MgSn4Se5 in R-3m, -1% biaxial strain in the (0001) plane
functional: PET-OMat-S (machine-learned potential)
lowest optical phonon at the zone centre (negative if imaginary): 32.73 cm⁻¹

PbSn2ZnS4 in Cm, -1.5% biaxial strain in the (100) plane
functional: r²SCAN
lowest optical phonon at the zone centre (negative if imaginary): 45.87 cm⁻¹
mean electronic relative permittivity: 9.133
long-wavelength refractive index (mean over directions): 3.022

Ti₂FeB₆ in R3̄m
functional: HSE06
lowest optical phonon at the zone centre (negative if imaginary): 220.9 cm⁻¹

NbPt₂Ni in I4̄m2
functional: PET-OMat-S (machine-learned potential)
lowest optical phonon at the zone centre (negative if imaginary): 122.6 cm⁻¹